DFT results

Q: What does r2SCAN + SOC give for AsP3 (space group Cm) (remark: The undoped crystal's own electrons and holes change the coefficient by 10 μV/K or more up to 10¹⁹ per cm³ at 300 K, up to 10²⁰ at 600 K and up to 10²⁰ at 900 K, and the second set's often at heavier doping and lower temperature too. Those values, of which some even have their sign reversed, hang on the gap, and on giving electrons and holes the same relaxation time. r2SCAN usually makes a gap too narrow. HSE06 gives these bands a gap of 0.55 eV)?
A: The undoped conductivity over relaxation time (300 K) is 0.19 ×10¹⁸ per Ω m s, the undoped conductivity over relaxation time (600 K) is 2.5 ×10¹⁸ per Ω m s and the undoped conductivity over relaxation time (900 K) is 7.3 ×10¹⁸ per Ω m s.

Q: What does HSE06+D3 give for C2N2Te2 (space group P212121) (P = 2 GPa)?
A: The mean electron effective mass is 1.40 electron masses.

Task: estimate the r2SCAN+rVV10 result for Ba5Te4Se (space group Immm).
Answer: elastic constant (C44) 12.4 GPa, elastic constant (C55) 36.0 GPa and elastic constant (C66) 12.5 GPa

Q: What does HSEsol give for BeZn3Se4 (100) (space group I-42m) (film 5.5 angstroms in thickness)?
A: The calculated band gap is 1.5 eV.

Q: What does DFT (r2SCAN) give for La2IrZn3Ge4 (space group P-4m2)?
A: The field gradient Vzz (La) is -1.46 ×10²¹ V/m², the field gradient's asymmetry (La) is 0.91, the quadrupole coupling size (La) is 7.27 MHz and the highest NQR line (La) is 1.42 MHz.

Q: What does DFT (PBEsol) give for an oxygen substitutional on fluorine in Fr2NaTlF6 (space group Fm-3m) (16.7% O-doped)?
A: The net spin moment of the cell is 1 μB and the largest spin moment on one atom is 0.882 μB.

Q: What does DFT (r2SCAN) give for Mg5AuZn4 (space group P4/mmm)?
A: The unscreened plasma energy of free electrons is 7.97 eV, the least unscreened plasma energy over polarisations is 7.53 eV, the lowest plasmon is 11.22 eV, the plasmonic quality −ε1/ε2 at 633 nm is 3.0, the sunlight absorbed by an opaque piece is 13 % and the daylight through a 10 nm film is 24 %.

Task: estimate the DFT (r2SCAN) result for Sr2Pd6BAs (space group R-3m).
Answer: interband ε2 (0.5 eV) 86, interband ε2 (0.75 eV) 41, interband ε2 (1 eV) 25, interband ε2 (1.25 eV) 14, interband ε2 (1.5 eV) 9.5 and interband ε2 (2 eV) 17

Task: estimate the DFT (PBEsol) result for a silver substitutional on nickel (next to 1 Co and 11 Ni) in CoNi8 (space group I4/mmm) (substitution level 1/24).
Answer: lattice constant a 7.402 Å, lattice constant c 3.489 Å, mean distance from the doped site to its 12 nearest neighbours 2.521 Å and change in volume per atom 2.299 %

Task: estimate the DFT (PBEsol) result for CuAlF6 (space group P-3) (-2.4% biaxial strain in the (0001) plane, other dimensions held) (remark: doubtful).
Answer: net magnetic moment 0.1 μB per atom

Task: estimate the DFT (r2SCAN) result for MnTa/amorphous SiO2 (remark: a learned potential made the glass).
Answer: effective work function 4.117 eV and work function of the parted electrode 3.992 eV

Q: What does DFT (r2SCAN) give for the Se 3d core level of 3R-niobium(IV) selenide (reference: 2H-NbSe2, in space group 194)?
A: The binding energy from the Fermi level is 53.29 eV, the binding energy shift is 0.19 eV, the initial state part of the shift is 0.12 eV and the screening part of the shift is 0.07 eV.

Q: What does r2SCAN+rVV10 shifted to the HSE06 gap give for K4SrCl6 (space group R-3c)?
A: The refractive index at long wavelengths is 1.58, the electronic permittivity is 2.51, the refractive index at 589 nm is 1.60, the birefringence at long wavelengths is 0.005, the birefringence at 589 nm is 0.006 and the Abbe number is 49.

Q: What does derived from AMSET without the carriers' screening of phonons (r2SCAN's bands fitted to HSE06's, with spin-orbit coupling), and from the phonons' Boltzmann equation (r2SCAN) give for CuCdAlS3 (space group Cm)?
A: The peak figure of merit with electrons at 900 K for the lattice scaled from 300 K is 0.258.

Task: estimate the DFT (r2SCAN) result for LaMgPd4Sb2 (space group R-3m).
Answer: field gradient Vzz (La) -2.99 ×10²¹ V/m², field gradient's asymmetry (La) 0.00, quadrupole coupling size (La) 14.9 MHz, highest NQR line (La) 3.19 MHz, field gradient Vzz (Mg) 0.20 ×10²¹ V/m² and field gradient's asymmetry (Mg) 0.00

Task: estimate the BLYP result for FePt2Ni (space group I4/mmm).
Answer: net magnetic moment 1.1 μB per atom

Q: What does DFT (r2SCAN) give for amorphous Zr54Ni46 (remark: a learned potential made the glass)?
A: The density is 7.424 g/cm³, the mean coordination is 12.197, the mean bond length is 2.903 Å and the formation energy is -0.285 eV/atom.

Task: estimate the DFT (r2SCAN) result for Ge2ON2 (space group Cmc21).
Answer: elastic constant (C44) 105 GPa, elastic constant (C55) 36.9 GPa and elastic constant (C66) 47.2 GPa

Q: What does r2SCAN+rVV10 give for TlInThCl6 (space group P-31c)?
A: The distance to the next valence band is 0.00 eV.

Task: estimate the r2SCAN+rVV10 result for Cs5PaO6 (space group C2/m).
Answer: site moments (Pa) 0.16 μB

Task: estimate the DFT (r2SCAN) result for the (100) surface of CaV4O10 (space group Aem2) (ending in half a plane of O over VO).
Answer: outer atoms move out from slab middle (O) -0.16 Å

Q: What does r2SCAN+rVV10 give for Fm-3m Pt(111) on Cmcm ZrSi2(021)?
A: The work of separation is 4.53 J/m², the shortest distance across is 2.24 Å and the contact potential is 0.95 eV.

Task: estimate the DFT (PBEsol) result for PdTe5 (space group C2/m) (under biaxial strain of +2% in the (001) plane) (remark: doubtful: it relaxed to a cell whose proportions differ from the given one's by over 8%).
Answer: density of states within about 0.2 eV of the Fermi level 0.252 states/eV per atom, energy relative to the unstrained cell 4.497 meV/atom and mean in-plane stress, positive in tension 1.346 GPa

Task: estimate the DFT (r2SCAN) result for wurtzite-stannite Cu2CdSiS4 (absolute temperature 300 K).
Answer: lattice thermal conductivity 3.8 W/(m K), isotopically pure lattice thermal conductivity 3.9 W/(m K), lattice thermal conductivity in 100 nm grains 1.7 W/(m K), lattice thermal diffusivity 2.0 mm²/s, isochoric heat capacity 1.92 MJ/(m³ K) and heat capacity weighted anharmonic linewidth percent of frequency 3.0

Q: What does r2SCAN + SOC give for holes in C10H8CdCl2N2 (space group Pban)?
A: The Seebeck coefficient at 900 K (doping 1e+18 per cm³) is 775 μV/K, the Seebeck coefficient at 900 K (doping 1e+19 per cm³) is 576 μV/K, the Seebeck coefficient at 900 K (doping 1e+20 per cm³) is 378 μV/K and the Seebeck coefficient at 900 K (doping 1e+21 per cm³) is 181 μV/K.

Task: estimate the hybrid DFT (HSE06) result for the (010) surface of AlVO4 (space group P-1) (ending in O over AlO (out of Al2VO2), V, O, O and O, from the bulk band edges).
Answer: surface electron affinity 4.4 eV

Q: What does r2SCAN+rVV10 give for amorphous 59HfO2-13.9Ta2O5-20.5MgO-6.6Al2O3 (mol%) (remark: a learned potential made the glass)?
A: The harmonic heat capacity (500 K) is 0.384 J/(g K) and the harmonic heat capacity (600 K) is 0.398 J/(g K).

Q: What does DFT (PBEsol) give for Ti2GeN (space group P63/mmc)?
A: The lowest optical phonon at the zone centre (negative if imaginary) is 97.84 cm⁻¹, the resistivity from phonons at 300 K (in the basal plane) is 13.09 μΩ cm, the resistivity from phonons at 300 K (along c) is 39.32 μΩ cm, the electron-phonon coupling constant λ is 0.386 and the electrons' mean free path at 300 K is 6.565 nm.

Task: estimate the PBEsol+DMFT at 600 K with a fixed double counting result for LiMn2O3 (space group P-1) (double counting: fixed, bands: pbesol, kelvin: 600).
Answer: magnetic ions' share of the states at the poorer edge of the gap by DMFT, taken as 0 if there is no gap or a wide band sets it 19 %

Task: estimate the HSE06+D3(BJ) result for a sheet of ordered CrTeBr0.5I0.5 (space group Pmm2) (2-layer stack).
Answer: density of states within about 0.2 eV of the Fermi level 0.094 states/eV per atom, spin polarisation near the Fermi level 64.40 % and largest spin moment on one atom 3.335 μB

Task: estimate the r2SCAN+rVV10 shifted to the HSE06 gap result for C14H17BrCl2N2S (space group P-1).
Answer: onset of direct absorption at 1 per μm 4.60 eV, calculated onset above band gap 0.02 eV, onset of direct absorption at 10 per μm 4.74 eV, direct absorption at 589 nm 0.00 per μm and efficiency of an ideal solar cell 0.5 μm thick by direct absorption 0.0 %

Q: What does r2SCAN+rVV10 give for PtSe2(0001) grown on LiCoO2(0001)?
A: The shortest distance across is 2.56 Å and the interface dipole is 2.63 eV.